V4NbZr (Cm, monoclinic) / PET-OMAD-S (machine-learned potential) / frequency of the lowest Γ-point optical mode (negative values denote imaginary frequencies) 88.62 cm^-1
NiV (Cmmm, orthorhombic), in the unit cell of VRh / PBEsol / frequency of the lowest Γ-point optical mode (negative values denote imaginary frequencies) 66.90 cm^-1
PdCo2Mn (P4mm, tetragonal), 3 GPa / PBEsol / frequency of the lowest Γ-point optical mode (negative values denote imaginary frequencies) 125.9 cm^-1
Pt2InYO7 (Imma, orthorhombic) / PBEsol / frequency of the lowest Γ-point optical mode (negative values denote imaginary frequencies) 86.93 cm^-1